Q: What does r²SCAN0 give for BaClF (P63/mmc)?
A: The cell volume is 144.0 Å³ and the number of formula units Z is 2.

Q: What does HSE06 give for Zr4PdAu (#123)?
A: The volume of the conventional unit cell (6 atoms) is 123.2 Å³.